| compound | space group | system | theory | 50% quantile of the κL-weighted phonon frequency distribution for a 100 nm grain size [cm^-1] | 90% quantile of the κL-weighted phonon frequency distribution for a 100 nm grain size [cm^-1] |
|---|---|---|---|---|---|
| LiRb2AsO4 | Cmc2_1 | for T = 300 K | DFT (r2SCAN) | 45 | 160 |
| CrBiSe3 | P2_1/m | for T = 300 K | r2SCAN+rVV10 | 40 | 108 |
| NaSrFeF6 | P212121 | at 300 K | r2SCAN+U | 46 | 221 |
| manganese uranate | Imma | for T = 300 K | r2SCAN+U | 82 | 388 |
| Ga4MnZnSe8 | C2 | for T = 300 K | r2SCAN+rVV10 | 47 | 89 |
| Mo2PrTlO8 | P4/nnc | for T = 300 K | DFT (r2SCAN) | 93 | 319 |
| Ca5Si2N6 | C2/m | at 600 K | DFT (r2SCAN) | 163 | 690 |
| SrCa3Si2 | Pmc21 | at 300 K | DFT (r2SCAN) | 59 | 187 |
| GeTa2O6 | Cc | at 600 K | DFT (r2SCAN) | 60 | 322 |
| Ga4Al2O9 | P-3c1 | at 300 K | DFT (r2SCAN) | 108 | 243 |
| Zr2Ac2O7 | Fd-3m | for T = 600 K | DFT (r2SCAN) | 75 | 292 |
| anticotunnite rubidium sulfide | - | for T = 300 K | r2SCAN+rVV10 | 36 | 97 |
| ZnGaAlTeSe3 | P1 | at 600 K | r2SCAN+rVV10 | 46 | 91 |
| MnIn2F8 | C2/m | at 300 K | r2SCAN+U | 62 | 211 |
| Cu6TaNbTe8 | P-4m2 | at 300 K | r2SCAN+rVV10 | 40 | 83 |
| NbMnO3 | P-1 | for T = 600 K | r2SCAN+U | 84 | 295 |
| strontium trisulfide | P-42_1m | for T = 300 K | DFT (r2SCAN) | 58 | 116 |
| Au3Er3Sb4 | I-43d | for T = 600 K | DFT (r2SCAN) | 28 | 77 |
| BeMgSi2P4 | I-4 | for T = 600 K | DFT (r2SCAN) | 110 | 229 |
| MnZn2AgSe4 | I-42m | for T = 300 K | DFT (r2SCAN) | 40 | 102 |
| lithium triniobate | Cm | for T = 300 K | DFT (r2SCAN) | 74 | 328 |
| trigonal Fe3B7O13Cl boracite | - | for T = 300 K | r2SCAN+U | 91 | 330 |
| rubidium chloride | Pm-3m | for T = 300 K | r2SCAN+rVV10 | 59 | 114 |
| Nb2O5 | P212121 | at 600 K | DFT (r2SCAN) | 57 | 269 |